## sodium antimonide in #71
PBEsol results
volume of the unit cell (Z = 2): 205.6 Å³
volume per atom: 25.70 Å³

## Mn2SnS4 in #65
r²SCAN results
volume of the unit cell (Z = 2): 281.5 Å³
volume per atom: 20.11 Å³

## Y3AuC in Pnma
r²SCAN results
volume of the unit cell: 451.8 Å³
number of atoms in the cell: 20

## Be2GeSi7O18 in #1
r²SCAN results
volume of the unit cell (28 atoms): 334.0 Å³
volume per atom: 11.93 Å³

## AgGaSTe in R3m
r²SCAN+D3(BJ) results
volume of the unit cell (hexagonal axes): 279.8 Å³
number of atoms in the cell: 12

## Cs2RbKH4 in #65
PBEsol results
volume of the unit cell (16 atoms): 445.1 Å³

## Ta4NbC5 in #166
PET-OMat-S (machine-learned potential) results
volume of the unit cell (hexagonal axes): 338.1 Å³
number of formula units Z: 3

## BaBi2Cl8 in C2/m
PET-OMat-S (machine-learned potential) results
volume of the unit cell (22 atoms): 588.1 Å³
volume per atom: 26.73 Å³